Simulation summary

At the PET-MAD-S 1.6 (machine-learned potential) level, Sn3Ag [Pm-3m] shows a volume of the conventional unit cell of 97.66 Å³ and a number of formula units Z of 1.
At the r2SCAN+rVV10 level, TmAgTe2 [P-3m1] shows a volume of the conventional unit cell of 110.6 Å³ and a number of formula units Z of 1.
According to SG4, Co2CeB2C [I4/mmm] has a volume of the conventional unit cell (Z = 2) of 127.4 Å³ and a volume per atom of 10.62 Å³.
According to PET-OMAD-S (machine-learned potential), Ga4As3Bi [P-43m] has a volume of the conventional unit cell (8 atoms) of 198.2 Å³.
At the DFT-r2SCAN level, CdIr2Y2 [Immm] shows a volume of the conventional unit cell (Z = 2) of 213.6 Å³ and a volume per atom of 21.36 Å³.
At the SevenNet-l3i5 (machine-learned potential) level, MoW2Si6 [C2/m] shows a volume of the conventional unit cell of 246.2 Å³ and a number of atoms in the cell of 18.
According to DFT (LDA), SnAu2Mn [Fm-3m] has a volume of the conventional unit cell (Z = 4) of 278.5 Å³.
At the DFT-HSE06 level, KIn(TeO3)2 [Pnma] shows a volume of the conventional unit cell of 672.0 Å³, a number of formula units Z of 4 and a volume per atom of 16.80 Å³.
At the DFT-HSE06 level, NiFr2F6 [Fm-3m] shows a volume of the conventional unit cell (Z = 4) of 774.8 Å³.
According to DFT-r2SCAN, IrFeSrSe6 [P312] (remark: doubtful) has a volume of the conventional unit cell (Z = 1) of 214.7 Å³ and a volume per atom of 23.86 Å³.
At the r2SCAN+rVV10 level, Au7Rh [Fm-3m] shows a volume of the conventional unit cell (Z = 4) of 535.7 Å³ and a volume per atom of 16.74 Å³.
According to DFT-HSE06, ZrCu3S4 [P-43m] has a volume of the conventional unit cell of 180.3 Å³ and a number of formula units Z of 1.